CsNaH2I4 [I422] / HSE / calculated band gap: 3.78 eV